pyrite-type NiS2
functional: PBEsol
E_form: -0.36 eV atom⁻¹
experimental value: formation enthalpy = -131.4 kJ/mol (298 K)

Cr2CoLi2O6 in C2/m, #12
functional: r²SCAN+U
magnetic moment: 0.45 μ_B/atom

CdHgGeSe4 in I-4, #82
functional: r²SCAN+rVV10
average atomic basin volume of mercury from Bader analysis: 26.3 Å3
average atomic basin volume of cadmium from Bader analysis: 21.5 Å3
average atomic basin volume of germanium from Bader analysis: 15.9 Å3
average atomic basin volume of selenium from Bader analysis: 30.3 Å3

C2H5CdN3O5S in P-1, #2
functional: r²SCAN+rVV10
4d-projected electron count per Cd site in the occupied bands: 10
band center ε_4d − E_VBM of occupied Cd states: -5.85 eV
2p-projected electron count per C site in the occupied bands: 2.5
band center ε_2p − E_VBM of occupied C states: -5.10 eV
2p-projected electron count per O site in the occupied bands: 5.0
band center ε_2p − E_VBM of occupied O states: -2.81 eV

TiTlCsCl6 in P312, #149
functional: r²SCAN+rVV10
shortest Ti–Cl bond length: 2.35 Å
shortest Tl–Cl bond length: 3.11 Å
shortest Cs–Cl bond length: 3.40 Å

OsTbO4 in P21/c, #14
functional: r²SCAN
remark: 4f moments left out
magnetic moment: 0.00 μ_B/atom

Zn4Ag2Y in I4/mmm, #139
functional: r²SCAN
average atomic basin volume of yttrium from Bader analysis: 16.4 Å3
average atomic basin volume of silver from Bader analysis: 18.7 Å3
average atomic basin volume of zinc from Bader analysis: 16.5 Å3

SnMgNa2Se4 in I-4, #82, pressure: 1 GPa
functional: PBEsol
average volume per atom: 26.9 Å3/atom

Ir3Si2(10-12) surface in P-3m1, #164
functional: LDA
vacuum work function: 5.43 eV

phosphorene/HfS3 heterobilayer
functional: r²SCAN+rVV10 with HSE06 band edges
remark: this method failed a lab check: barrier for holes
valence band offset ΔE_v (positive if lower in phosphorene): -1.196 eV

half-Heusler TiNiSn in F-43m
functional: optB88-vdW
E_form: -0.55 eV atom⁻¹

TiNiCuIn in F-43m
functional: HSEsol
K_0: 159 GPa

Ti2Te in C2/m, #12
functional: r²SCAN
Ti 3d projected DOS at the Fermi level (states/eV per Ti atom): 0.83
Te 5s projected DOS at the Fermi level (states/eV per Te atom): 0.007
Te 5p projected DOS at the Fermi level (states/eV per Te atom): 0.082

AgBiTe2 in Pnma
functional: r²SCAN+rVV10
EFG tensor eigenvalue V_zz for Ag: -6.74 ×10²¹ V/m²
η of the EFG at Ag: 0.13
EFG tensor eigenvalue V_zz for Bi: -10.2 ×10²¹ V/m²
η of the EFG at Bi: 0.79
absolute value of the nuclear quadrupole coupling constant of bismuth: 104 MHz
highest nuclear quadrupole resonance frequency of bismuth: 16.5 MHz

LaSe2 in P21/c, Sb on Se's site, site 4e at 0.5 0.68 0.38, in the growth that favours it most
functional: r²SCAN+rVV10 with HSE06 band edges
remark: further charges may be stable
formation energy with the Fermi level at midgap: 0.68 eV

TaPdNiTe3 in P21/m, #11
functional: r²SCAN+rVV10
shear modulus G: 17.7 GPa
tensile modulus: 45.6 GPa
Poisson's ratio: 0.29
ρ: 8.47 g/cm³
bulk modulus (K): 29.5 GPa
universal elastic anisotropy index: 3.2